Calculated properties

Ba2CoF6 in No. 139; DFT-r2SCAN (remark: other calculations of this phase find no net moment); net moment: 3.00 μB/formula unit
VPt4SSe9 in P3m1; r2SCAN+rVV10 (remark: another spin order may be lower); magnetic moment: 1.33 μB/formula unit
CsPb2I5 in I4/mcm; r2SCAN+rVV10; total magnetic moment: 0.00 μB per formula unit
Ba2Co2F11 in No. 145; r2SCAN+U; net magnetic moment: 1.00 μB per formula unit
Fe2SeTe in P4mm; DFT (LDA) (remark: other calculations of this phase find no net moment); magnetic moment: 3.29 μB per formula unit
Au3LiNa4O4 in No. 31; r2SCANh; magnetic moment: 0.00 μB/formula unit
Au2CsLi2 in No. 139; DFT-PBE; magnetic moment per formula unit: 0.00 μB
C3Cl9N3 in No. 146; r2SCAN+D4; total magnetic moment: 0.00 μB per formula unit
Cl2Yb in No. 164; HSE06+D3; magnetic moment: 0.00 μB/formula unit
Mg3CuZn2O6 in Cm; DFT-PBEsol (remark: another spin order may be lower); magnetic moment: 1.00 μB/formula unit
Sr2CoSe4 in P21/c; DFT-r2SCAN (remark: the magnetic order is undecided); magnetic moment per formula unit: 0.23 μB
AuCuGa2Te4 in No. 82; DFT-r2SCAN; magnetic moment: 0.00 μB per formula unit